When positive charge carriers (holes) in barium hexafluoroarsenate (#1) is calculated with r²SCAN + SOC (remark: The holes are so heavy that they may hop rather than move in bands, which the calculation assumes), the Seebeck coefficient α for a doping density of 1e+18/cm³ at 300 K is 825 uV/K, the Seebeck coefficient α for a doping density of 1e+19/cm³ at 300 K is 626 uV/K, the Seebeck coefficient α for a doping density of 1e+20/cm³ at 300 K is 428 uV/K and the Seebeck coefficient α for a doping density of 1e+21/cm³ at 300 K is 226 uV/K.

We ran HSE06 hybrid DFT on TiW<sub>3</sub> (#123) and found that its min. optical phonon freq. at Γ (imag. as negative) is 146.2 1/cm.

When ordered W<sub>0.5</sub>Mo<sub>0.5</sub>Cr<sub>7</sub> (#123) is calculated with r2SCAN meta-GGA, the 5d orbital population per W atom (occupied states) is 5.0, the tungsten 5d band centre (filled states only, Fermi level at zero) is -2.86 eV, the 4d orbital population per Mo atom (occupied states) is 5.3, the molybdenum 4d band centre (filled states only, Fermi level at zero) is -2.85 eV, the 3d orbital population per Cr atom (occupied states) is 5.0 and the chromium 3d band centre (filled states only, Fermi level at zero) is -2.50 eV.

We ran r²SCAN+rVV10 on Ba<sub>3</sub>YTe<sub>4</sub> (#13) and found that its density of states at the Fermi level with spin-orbit coupling is 0.34 per eV per atom.